* Y₂Si (space group Cmcm, orthorhombic): r2SCAN magnetic moment 0.00 μB/atom
* TaMo₃Se₆Te₂ (space group P3m1, trigonal): r2SCAN+D3(BJ) magnetic moment 0.06 μB/atom
* Rb₂Pa₂UTe₆ (space group C2/m, monoclinic): r2SCAN+rVV10 magnetic moment 0.55 μB/atom
* MgNi₄Pt (space group F4̄3m, cubic): r2SCAN magnetic moment 0.39 μB/atom
* CrMnIrSi, (110) film, about 8 Å thick, with Nb for the outermost Cr: SOGGA (remark: doubtful) magnetic moment 0.49 μB/atom
* Y₇Zr (space group Fm3̄m, cubic): r2SCAN magnetic moment 0.00 μB/atom
* CrFe₂CoP₂ (space group Pmc2₁, orthorhombic): r2SCAN magnetic moment 0.00 μB/atom
* Cr₃NiRh₄ (space group I4/mmm, tetragonal): r2SCAN magnetic moment 0.00 μB/atom